DFT results

Tl₃(OH)₂Cl [C2/m]
functional: r2SCAN, harmonic
lowest Γ-point optical phonon frequency (r2SCAN, negative if imaginary): -28 cm-1
r2SCAN wavenumber of the highest optical mode at Γ excluding the non-analytical term: 3666 cm-1
lowest phonon frequency at cell-doubling wave vectors from r2SCAN (negative values denote imaginary modes): -64 cm-1
r²SCAN minimum phonon frequency (negative if imaginary, otherwise set to 0): -64 cm-1
maximum phonon energy ħω_max (r²SCAN): 3667 cm-1